- cubic NaSrIrH6 [F-43m, #216]: DFT (r2SCAN) cell volume V (Z = 4) 413.6 Å³
- Sn2AlTaO6 [P4/mmm]: MACE-MPA-0 (machine-learned potential) cell volume V (10 atoms) 124.4 Å³